First-principles data

formula; symmetry; functional; result
Na2LiAg2F5; Imm2; SevenNet-0 (machine-learned potential); conventional cell volume (Z = 2) 271.1 Å³
BaSrAg2Zn2; P-3m1; LDA; "conventional cell volume 150.0 Å³; number of formula units Z 1"
BiRhTe; P21/c; r²SCAN; "conventional cell volume 294.1 Å³; number of atoms in the cell 12; volume per atom 24.51 Å³"
Pb2SSe; R-3m; PW91; "conventional cell volume (hexagonal axes, 12 atoms) 347.3 Å³; volume per atom 28.94 Å³"
MnFeF5; C2/c; r2SCAN+U; conventional cell volume (28 atoms) 368.5 Å³
Zn3O2Se; Cc; r2SCAN+rVV10; conventional cell volume (24 atoms) 349.0 Å³
W2MoTe6; P3m1; r2SCAN+rVV10; "conventional cell volume 239.0 Å³; number of atoms in the cell 9"
YNbAl4; F-43m; PBEsol; conventional cell volume (Z = 4) 421.7 Å³
CuAu-type CuInSe2; -; MS2; "conventional cell volume 97.21 Å³; number of formula units Z 1"
Ta2MoGa2; P4/mbm; PET-OMAD-S (machine-learned potential); "conventional cell volume 157.3 Å³; number of atoms in the cell 10; volume per atom 15.73 Å³"
Mn8N; Fm-3m; HSE06; "conventional cell volume 602.5 Å³; number of formula units Z 4"
LuNiPb; F-43m; r²SCAN; "conventional cell volume (Z = 4) 258.6 Å³; volume per atom 21.55 Å³"
Ga6AlSb2As5; Cm; PET-OMAD-S (machine-learned potential); "conventional cell volume 680.3 Å³; number of atoms in the cell 28; volume per atom 24.30 Å³"
Y12Cr5C15; P-62m; r²SCAN; conventional cell volume (32 atoms) 487.0 Å³
SiTe2; I-42d; PET-MAD-S 1.6 (machine-learned potential); "conventional cell volume 407.7 Å³; number of atoms in the cell 12"
C15 GdFe2; Fd-3m; HSE06+D3; "conventional cell volume (24 atoms) 399.6 Å³; volume per atom 16.65 Å³"